{"formula": "CaRhSn2", "sg": "Cmcm", "xc": "r2SCAN", "a-axis resistivity at 300 K [uOhm cm]": 15, "ρb(300 K) [uOhm cm]": 27, "c-axis resistivity at 300 K [uOhm cm]": 21}
{"formula": "YScPd", "sg": "Pnma", "xc": "r2SCAN", "a-axis resistivity at 300 K [uOhm cm]": 190, "ρb(300 K) [uOhm cm]": 75, "c-axis resistivity at 300 K [uOhm cm]": 130}
{"formula": "Ni3Pt4Zn", "sg": "I4/mmm", "xc": "PBEsol", "a-axis resistivity at 300 K [uOhm cm]": 11, "c-axis resistivity at 300 K [uOhm cm]": 21}
{"formula": "Zr6O", "sg": "P-31m", "xc": "r2SCAN", "a-axis resistivity at 300 K [uOhm cm]": 78, "c-axis resistivity at 300 K [uOhm cm]": 33}